At the r2SCAN+U level, CdF₆TlV (space group Imma, no. 74) shows a ΔE_hull of 32 meV/atom, a density of 5.76 g cm⁻³ and an energy of formation including the spin-orbit interaction of -2.666 eV/atom. At the r2SCAN+rVV10 level, Ce₂Cs₂PbSe₆ (space group C2/m, no. 12) shows a ΔE_hull of 36 meV/atom, an atomisation energy per atom of 4.27 eV/atom, a density of 5.10 g cm⁻³ and an energy of formation including the spin-orbit interaction of -1.565 eV/atom.